Computed values

Crystal, Space group, Functional, Energy of formation [eV/atom]
rhombohedral magnesium hexafluorostannate (MgSnF6), R-3, SevenNet-0 (machine-learned potential), -2.87
rhombohedral BaCaBiSbO6, R3, r2SCAN+D3(BJ)-ATM, -2.25